Computed values

In2Al3P3As2 in Imm2 by MACE-MPA-0 (machine-learned potential) => unit cell volume 477.6 Å³, number of formula units Z 2, volume per atom 23.88 Å³
Ge2SiC in R3m by PET-OMAD-S (machine-learned potential) => cell volume (hexagonal axes) 195.7 Å³, number of atoms in the cell 12
γ-titanium monoaluminide by rVV10 => unit cell volume (2 atoms) 32.38 Å³
MgHfRuPt in No. 216 by HSE06 => unit-cell volume (Z = 4) 257.6 Å³, volume per atom 16.10 Å³
silver indium ditelluride in No. 115 by LDA => unit cell volume (Z = 1) 126.3 Å³
WTaTe4 in P-3m1 by rVV10 => cell volume V (Z = 2) 329.4 Å³
KBe2BO3F2 in No. 155 by SevenNet-l3i5 (machine-learned potential) => unit-cell volume (hexagonal axes, Z = 3) 335.7 Å³, volume per atom 12.43 Å³
Co3Si in Pm-3m by SevenNet-l3i5 (machine-learned potential) => volume of the unit cell (Z = 1) 42.26 Å³
V2Pd in No. 69 by r2SCAN => conventional cell volume (Z = 4) 167.3 Å³
Mo3WN4 in No. 187 by PBEsol => conventional cell volume (8 atoms) 79.58 Å³
erbium aluminium garnet in No. 230 by RPBE => unit cell volume 1794 Å³, number of atoms in the cell 160
CsPb2F5 in No. 139 by WC => unit cell volume 303.5 Å³, number of atoms in the cell 16, volume per atom 18.97 Å³
YSc2GaN4 in No. 65 by PET-OMAD-S+D3(BJ) (machine-learned potential) => volume of the conventional unit cell (Z = 2) 179.9 Å³
TaW7 in Im-3m by PET-OMAD-S (machine-learned potential) => volume of the conventional unit cell (16 atoms) 254.5 Å³, volume per atom 15.90 Å³
Ca2RhAgN in No. 123 by r²SCAN+SOC => cell volume (5 atoms) 95.67 Å³
Sc3CuZn3Si2 in No. 189 by r2SCAN => conventional cell volume 145.4 Å³, number of atoms in the cell 9